Calculated properties

| crystal | symmetry | system | functional | remark | result |
|---|---|---|---|---|---|
| Ca2PtRhSi2 | P2_1/m | +0.75% biaxial strain parallel to (001) | GGA-PBEsol | - | theoretical band gap 0.00 eV |
| MgCdSnS3 | Cm | - | GGA-PBEsol | doubtful | mean high-frequency relative permittivity 11.17; static refractive index n(0) averaged over directions 3.343 |
| Zr3Ni6P5 | Pmmn | - | r²SCAN | - | Zr 4d PDOS at E_F (states/eV/Zr atom) 0.67; Ni 3d PDOS at E_F (states/eV/Ni atom) 0.45; P 3p PDOS at E_F (states/eV/P atom) 0.20 |
| Sb16Se21S3 | P-1 | Cu on Sb's site | r2SCAN+rVV10, against HSE06's band edges | - | depth of the defect's deepest level from the nearer band edge 0.70 eV |
| 2H-gallium(II) sulfide | - | temperature: 600, bands: hse06, doping: 19 | Boltzmann transport with scattering in proportion to the density of states (r2SCAN's bands fitted to HSE06's, with spin-orbit coupling) | - | S (n_e = 10¹⁹ cm⁻³, T = 600 K, τ⁻¹ ∝ DOS) -389 uV/K; Seebeck coefficient α at n_h = 10¹⁹ cm⁻³ and T = 600 K with relaxation time τ ∝ 1/DOS 328 uV/K |
| Ba2Mg2As2O | P6_3/mmc | calculated at 300 K | r2SCAN+rVV10 | - | phonon thermal conductivity 4.0 W/(m·K); lattice contribution to thermal conductivity in the isotopically pure limit 4.0 W/(m·K); polycrystalline lattice thermal conductivity (100 nm grain size) 2.6 W/(m·K); phonon thermal diffusivity 2.6 mm²/s; volumetric heat capacity at constant volume 1.53 MJ/(m³ K); heat-capacity-weighted anharmonic linewidth (% of frequency) 1.2 |
| YPd3B | P4mm | - | r²SCAN | - | Re ε_r at 633 nm wavelength -1.5; imaginary dielectric function ε_2(633 nm) 22 |
| Sr4PtO6 | R-3c | - | r²SCAN | - | V_zz(O) 12.7 ×10²¹ V/m²; EFG asymmetry (O) 0.16; unsigned quadrupole coupling constant (QCC) of O 7.84 MHz; highest O NQR frequency 2.34 MHz |
| NaOsF6 | R-3m | - | SevenNet-l3i5 (machine-learned potential) | - | minimum optical phonon frequency ω_min at the Γ point (imaginary modes negative) -84.05 1/cm |
| InP (indium phosphide) | - | phosphorus vacancy defect (Vac_P) | HSE | - | metastable (0/-1) thermodynamic transition level above the valence band edge 0.95 eV; metastable (0/-1) thermodynamic transition level below the conduction band edge 0.40 eV |
| LaRh5SbP2 | P4/mmm | - | r²SCAN | - | ħω_p 3.93 eV; rms Fermi velocity ⟨v_F²⟩^(1/2) 5.97 ×10⁵ m/s; resistivity–mean free path product (ρλ) 19.7 ×10⁻¹⁶ Ω m²; ω_p,min 3.12 eV; plasma frequency along the direction where it is highest 5.17 eV; ρλ product along the best axis 11.9 ×10⁻¹⁶ Ω m² |
| CaHSBr | P63mc | (11-20) surface, 10.8 Å film | DFT-LDA | - | CBM depth below vacuum 2.55 eV |
| ZnZr2N | R3m | - | GGA-PBEsol | - | minimum optical phonon frequency ω_min at the Γ point (imaginary modes negative) 112.8 1/cm |
| Cs2NiAuBr6 | I4/mmm | - | HSE | - | maximum absolute site-projected moment within Ni spheres 1.55 μB; maximum absolute site-projected moment within Au spheres 0.30 μB |
| CrPt2Cd | P4/mmm | -2.4% uniaxial strain along [110] | PBEsol+DMFT | - | theoretical band gap 0.00 eV |
| K2Sm2NpSe6 | C2/m | - | r2SCAN+rVV10 | 4f levels left out | energy above the convex hull 28 meV atom⁻¹; theoretical density 5.16 g/cm3; total magnetization excluding 4f moments 0.00 μB per formula unit |
| Rb2Se2 | P-62m | - | r2SCAN+rVV10 | - | vibrational free energy F_vib at T = 50 K 15 meV atom⁻¹; vibrational free energy F_vib at T = 100 K 5 meV atom⁻¹; vibrational free energy F_vib at T = 200 K -29 meV atom⁻¹; vibrational free energy F_vib at T = 298 K -75 meV atom⁻¹; vibrational free energy F_vib at T = 600 K -260 meV atom⁻¹; vibrational free energy F_vib at T = 1000 K -566 meV atom⁻¹ |
| La4NiS7 | C2/m | - | r²SCAN | - | 46 component of the elastic stiffness tensor in Voigt notation -7.7 GPa |
| monoclinic Ba2CuSi2O7 | - | - | r²SCAN | - | electron effective mass m_e* along the a direction 8.9 m_0; electron effective mass m_e* along the b direction 46 m_0 |
| minrecordite CaZn(CO3)2 | - | aluminum on the zinc site (Al_Zn) | r2SCAN with HSE06 band edges | further charges may be stable | luminescence band width at 300 K for capture of a hole by the defect with charge 0 1.14 eV |
| monoclinic fergusonite lutetium niobate | - | fluorine on the oxygen site (F_O), frac. coords [0.17, 0.29, 0.66], Wyckoff symbol 8f | r2SCAN with HSE06 band edges | further charges may be stable | luminescence band width at 300 K for capture of a hole by the defect with charge 0 0.64 eV |
| PdAu5Zn4 | P4/mmm | - | r²SCAN | - | Pd 4d PDOS per atom integrated over occupied states 9.5; normalized first moment of the occupied Pd 4d projected density of states about E_F -2.31 eV; Au 5d PDOS per atom integrated over occupied states 9.8; normalized first moment of the occupied Au 5d projected density of states about E_F -4.97 eV; Zn 3d PDOS per atom integrated over occupied states 10; normalized first moment of the occupied Zn 3d projected density of states about E_F -7.89 eV |
| MnSbTe | P3m1 | sheet, number of layers: 2 | DFT-LDA | - | N(E) within ~0.2 eV of E_F 0.612 states/eV per atom; spin polarization near E_F -6.36 %; largest local magnetic moment (spin contribution) 2.914 μB |
| monolayer WSe2 on Ru(10-11) | - | - | r2SCAN+rVV10 with HSE06 band edges | this method failed a lab check: a barrier's change between two contacts, against spectra | electron Schottky barrier 0.887 eV; hole Schottky barrier 0.863 eV |
| Ca5Ag4 | P2_1/c | - | r²SCAN | - | smallest silver–silver separation d_min 2.81 angstrom; minimum Ca–Ag interatomic distance 3.01 angstrom |
| LaPt2Si2 | P4/nmm | (001) surface, ending in half a plane of La over Pt | r²SCAN | - | work function φ 1.87 eV |
| MnInAlS4 | I-4 | - | GW (G₀W₀@r2SCAN) | - | theoretical band gap 3.54 eV |
| Sr2GeSe3 | C2/c | - | r2SCAN+rVV10 | - | electron effective mass m_n* (density of states) 1.6 m_0; N_c at 300 K 5.3e+19 cm⁻³; energy of the next conduction band above the lowest one 0.00 eV; hole mass 1.7 m_0; m*_DOS,h 3.4 m_0; VB effective density of states at 300 K 1.6e+20 cm⁻³ |
| high-temperature hexagonal barium aluminate | - | - | r²SCAN | has imaginary modes | softest phonon mode frequency (negative if unstable) -62 1/cm; phonon cutoff frequency 981 1/cm; frequency of the uppermost LO branch as q → 0 981 1/cm |
| Zr3PdPt2Zn3 | P-62m | - | r²SCAN | - | unsigned quadrupole coupling constant (QCC) of Pd 46.9 MHz; highest Pd NQR frequency 14.1 MHz; V_zz(Zn) 1.50 ×10²¹ V/m²; EFG asymmetry (Zn) 0.70; unsigned quadrupole coupling constant (QCC) of Zn 4.43 MHz; highest Zn NQR frequency 1.23 MHz |
| CaSc2Si2 | I4/mmm | - | r²SCAN | - | atomic volume 22.7 Å3/atom |
| C13H11NSSe | P-1 | - | r2SCAN+rVV10 | - | E_form 0.11 eV/atom |